{"compound": "tetragonal SrIn₂Sn intermetallic", "space_group": "P4/mmm", "method": "r²SCAN", "cell volume V (Z = 1) [Å³]": 113.0, "volume per atom [Å³]": 28.25}
{"compound": "triclinic Cs₂HgSnS₄ (cesium mercury tin sulfide)", "space_group": "P1̄", "method": "r2SCAN+rVV10", "volume of the unit cell (Z = 2) [Å³]": 533.3}
{"compound": "monoclinic Al₃GaN₄ (aluminum gallium nitride)", "space_group": "Pm", "method": "GGA-PBE", "volume of the unit cell [Å³]": 87.30, "number of atoms in the cell": 8, "volume per atom [Å³]": 10.91}
{"compound": "C15 YFe₂", "space_group": "Fd3̄m", "method": "r2SCAN0", "cell volume [Å³]": 431.8, "number of formula units Z": 8}
{"compound": "In3Se2S2", "space_group": "C2/m", "method": "r2SCAN+rVV10", "unit cell volume [Å³]": 688.8, "number of atoms in the cell": 28}
{"compound": "orthorhombic Ag₂SO₄", "method": "LAK", "unit-cell volume [Å³]": 789.6, "number of formula units Z": 8}
{"compound": "cubic MgMnIrSn intermetallic", "space_group": "F4̄3m", "method": "r²SCAN", "unit cell volume (Z = 4) [Å³]": 263.4}
{"compound": "Mg6S2SeTe3", "space_group": "P3m1", "method": "r²SCAN", "unit cell volume (Z = 1) [Å³]": 341.3}
{"compound": "LiLuS2", "space_group": "R-3m", "method": "PET-OMat-S (machine-learned potential)", "volume of the unit cell (hexagonal axes) [Å³]": 233.7, "number of formula units Z": 3}
{"compound": "L12 Mg₃In", "space_group": "Pm3̄m", "method": "MS2", "volume of the conventional unit cell (Z = 1) [Å³]": 88.43, "volume per atom [Å³]": 22.11}
{"compound": "orthorhombic InBi₂S₄ (indium bismuth sulfide)", "space_group": "Pbam", "method": "MACE-MPA-0 (machine-learned potential)", "remark": "doubtful: it relaxed to a cell whose proportions differ from the given one's by over 8%", "volume of the unit cell [Å³]": 375.7, "number of formula units Z": 2}
{"compound": "orthorhombic Cs₂LiAlSb₂ (cesium lithium aluminum antimonide)", "space_group": "Ibam", "method": "r2SCAN+rVV10", "unit cell volume (Z = 4) [Å³]": 817.9}
{"compound": "monoclinic Cs₃K₃H₄F₂", "space_group": "C2", "method": "HSE", "cell volume (24 atoms) [Å³]": 633.2, "volume per atom [Å³]": 26.38}
{"compound": "hexagonal LiHg₃ intermetallic", "space_group": "P6₃/mmc", "method": "r²SCAN", "volume of the unit cell [Å³]": 171.8, "number of atoms in the cell": 8, "volume per atom [Å³]": 21.48}
{"compound": "tetragonal Rb₂MgGeTe₄", "space_group": "I4̄2m", "method": "r²SCAN", "cell volume V [Å³]": 574.3, "number of atoms in the cell": 16, "volume per atom [Å³]": 35.89}
{"compound": "tetragonal PrAgSb₂ (praseodymium silver antimonide)", "space_group": "P4/nmm", "method": "r²SCAN", "volume of the unit cell (Z = 2) [Å³]": 208.1, "volume per atom [Å³]": 26.01}